formula	symmetry	case	method	remark	formation energy per atom [eV/atom]	lab value
TlPbSCl	P-1	-	r2SCAN+rVV10	-	-0.87	-
Au2Cs2BrCl5	No. 107	-	r2SCAN+rVV10	-	-1.26	-
BiLaTe3	No. 12	-	r2SCAN+rVV10	-	-0.99	-
SnYNdS	No. 109	-	r2SCAN+rVV10	-	-1.56	-
Y(CO3)(OH)·H2O	P21	-	r2SCAN+rVV10	-	-1.97	-
AlRhDy4	No. 216	-	r²SCAN	-	-0.57	-
Zn2ScSi2	No. 139	spin polarisation off	r²SCAN	-	-0.22	-
CuLuSrS3	No. 63	-	r2SCAN+rVV10	-	-1.94	-
WTiK2O6	No. 225	-	r2SCAN+rVV10	-	-2.69	-
LaYAl2O6	P21/m	-	GGA-PBE	-	-3.26	-
K2CoPdF6	P21/m	-	GGA-PBE	-	-2.02	-
Bi4Ni3Ac3	No. 220	-	r²SCAN	-	-0.63	-
BiLi3BrCl5	No. 1	-	GGA-PBEsol	-	-1.48	-
SnTa6Sb	No. 200	-	GGA-PBE	-	-0.07	-
Al3Ti	No. 123	-	LAK	doubtful: it includes the strain energy of another functional's geometry	-0.17	Al3Ti (I4/mmm): formation enthalpy = -142.26 kJ/mol (298 K)
Tl2Pd3Se2	No. 166	-	GGA-PBE	-	-0.34	-